DFT results

half-Heusler TaIrSn by r²SCAN+rVV10 → volume 20 Å³/atom